Simulation summary

| compound | symmetry | theory | energy above hull [meV/atom] | cohesive energy [eV/atom] | states at Fermi level [per eV per atom] | unenhanced Sommerfeld coefficient [mJ/(mol K²)] | density [g/cm³] | formation energy with spin-orbit coupling [eV/atom] |
|---|---|---|---|---|---|---|---|---|
| Ba6Au3N2 | I4/mmm | r²SCAN | 87 | 3.55 | 0.58 | 15.1 | 6.47 | -0.620 |